| Formula | Space group | Method | Remark | Result |
|---|---|---|---|---|
| In2ZnCu2S5 | Cm | DFT (r2SCAN) | - | unit cell volume (Z = 2) 417.8 Å³; volume per atom 20.89 Å³ |
| VCsS2O6 | Cc | PBE+U | - | unit cell volume (40 atoms) 705.2 Å³; volume per atom 17.63 Å³ |
| AlTi3P4 | Pm | r2SCAN+rVV10 | - | unit cell volume 1318 Å³; number of formula units Z 10 |
| γ-magnesium orthogermanate | - | hybrid DFT (HSE06) | - | unit cell volume (56 atoms) 561.1 Å³; volume per atom 10.02 Å³ |
| InW2Ta | P4/nmm | r2SCAN+rVV10 | - | unit cell volume 146.1 Å³; number of atoms in the cell 8 |
| WZrS5 | P2_1/m | r2SCAN+rVV10 | - | unit cell volume 288.7 Å³; number of atoms in the cell 14 |
| ordered Mg1.75Cd0.25Si | P-43m | DFT-PBEsol | - | unit cell volume (12 atoms) 252.4 Å³; volume per atom 21.03 Å³ |
| La2FeSiO6 | P-1 | SevenNet-l3i5 (machine-learned potential) | not the ground state | unit cell volume 116.5 Å³; number of formula units Z 1; volume per atom 11.65 Å³ |
| Ru3ThSi2 | P6/mmm | DFT-PBEsol | - | unit cell volume (6 atoms) 96.53 Å³ |
| ordered CuGa0.5In0.5O2 | P-3m1 | SevenNet-0+D3(BJ) (machine-learned potential) | - | unit cell volume (8 atoms) 99.93 Å³ |
| AlAg2BS4 | I-4 | MACE-MPA-0 (machine-learned potential) | - | unit cell volume (Z = 2) 304.4 Å³; volume per atom 19.02 Å³ |
| WTa | Cmme | DFT-PBEsol | - | unit cell volume (Z = 4) 132.5 Å³; volume per atom 16.57 Å³ |